DFT results

At the r²SCAN level, La3Pt2Ge4 (C2/m) shows a nearest neighbours (Pt–Ge) of 2.46 Å and a nearest neighbours (La–Ge) of 3.23 Å.